First-principles data

r2SCAN+rVV10 predicts that a CrHgO₄(1 1 2) slab (space group Cmcm, #63) (spin-restricted) has a valence band maximum below the vacuum level of 7.06 eV.

DFT-LDA gives a sheet of Al2TeSe (remark: doubtful) a valence band maximum below the vacuum level of 5.37 eV.

DFT-LDA predicts that a sheet of AlSe (space group C2/m) (3 layers) has a valence band maximum below the vacuum level of 5.10 eV.

hybrid DFT (HSE06) gives the (001) surface of rock-salt RbF (space group Fm-3m) (11.5 Å film) a valence band maximum below the vacuum level of 7.06 eV.

DFT (PBEsol) predicts that a zircon-type ThSiO₄(1 1 0) slab (5.0 Å thick layer) has a valence band maximum below the vacuum level of 6.87 eV.

PBE0@PBE gives a Zn₂MgS₂Se(11-20) slab (space group P3m1, #156) (5.9 Å thick layer) a valence band maximum below the vacuum level of 7.07 eV.

HSE06@PBE predicts that the (010) surface of NaNO2 (space group Imm2) (5.4 Å film) has a valence band maximum below the vacuum level of 7.67 eV.

HSE06@PBE predicts that the (0001) surface of beta-Ge3N4 (space group P63/m) (6.2 Å film) has a valence band maximum below the vacuum level of 7.04 eV.

rev-vdW-DF2 gives an ultrathin sheet of SnSe₂ (parallel bilayer, Se-on-Se stacking) a valence band maximum below the vacuum level of 6.10 eV.

DFT (PBEsol) predicts that a Sn₂CGe(11-20) slab (space group R3m, #160) (3.9 Å thick layer) has a valence band maximum below the vacuum level of 4.60 eV.

DFT (r2SCAN) gives an ordered Mg₀.₅Hg₀.₅Te(11-20) slab (space group R3m, #160) (6.9 Å thick layer) a valence band maximum below the vacuum level of 5.47 eV.

DFT (PBE) predicts that a ZrO₂(1 0 0) slab (space group Pca2₁, #29) (8.0 Å thick layer) has a valence band maximum below the vacuum level of 7.13 eV.

DFT (PBE) predicts that an ultrathin sheet of WTeS (space group C2/m, #12) (thickness of 2 layers) has a valence band maximum below the vacuum level of 4.57 eV.

DFT (PBE) gives an ordered Mg₀.₅Zn₀.₅Se(11-20) slab (space group P3m1, #156) (6.2 Å thick layer) a valence band maximum below the vacuum level of 5.96 eV.

DFT (r2SCAN) gives the (110) surface of LiSi2N3 (space group Cmc21) (4.6 Å film) a valence band maximum below the vacuum level of 5.40 eV.

HSE06@PBE predicts that a neutral Se-on-Te antisite (site 5 of 5) in a sheet of Bi3Sb3Se4Te5 (30-atom cell) (remark: doubtful) has a valence band maximum below the vacuum level of 5.42 eV.

PBE+D3(BJ) predicts that an ultrathin sheet of SnSSe (space group P6₃mc, #186) (thickness of 2 layers) (remark: doubtful) has a valence band maximum below the vacuum level of 6.33 eV.

HSE06@PBE gives an α-cristobalite-like CO₂(1 0 0) slab (space group P4₁2₁2, #92) (4.0 Å thick layer) a valence band maximum below the vacuum level of 9.39 eV.

hybrid DFT (HSE06) gives an ultrathin sheet of AuBr (space group P4₂/ncm, #138) (1 layer thick) a valence band maximum below the vacuum level of 6.08 eV.

DFT (PBE) predicts that an ultrathin sheet of SnO (under an in-plane biaxial strain of +1.5%) has a valence band maximum below the vacuum level of 5.26 eV.

DFT (PBEsol) gives the (010) surface of Sn3Ge3SeS2Te3 (space group Cm) (18.6 Å film) a valence band maximum below the vacuum level of 4.60 eV.

DFT (PBE) gives an AlAs(1 1 0) slab (10.1 Å thick layer) a valence band maximum below the vacuum level of 5.32 eV. Measurements on AlAs (F-43m) find a surface ionisation energy of 6 eV.

DFT (PBEsol) predicts that an α-Sn(1 1 1) slab (3.8 Å film with H-terminated surfaces) has a valence band maximum below the vacuum level of 4.92 eV.

PBE+D3(BJ) gives a sheet of WMoS2Se2 (space group Cm) (2 layers) (remark: doubtful) a valence band maximum below the vacuum level of 5.16 eV.